{"compound": "As2H3LiO7", "space_group": "No. 12", "method": "r²SCAN", "frequency of the most intense IR-active phonon [cm^-1]": 2722, "infrared intensity IIR of the strongest IR-active phonon [km/mol]": 4448, "total intensity of the IR-active modes [km/mol]": 12839, "highest polar longitudinal optical phonon frequency [cm^-1]": 3580}
{"compound": "I4InLiO12", "space_group": "No. 2", "method": "r²SCAN+rVV10 and r²SCAN", "frequency of the most intense IR-active phonon [cm^-1]": 657, "infrared intensity IIR of the strongest IR-active phonon [km/mol]": 3137, "total intensity of the IR-active modes [km/mol]": 12667, "highest polar longitudinal optical phonon frequency [cm^-1]": 849}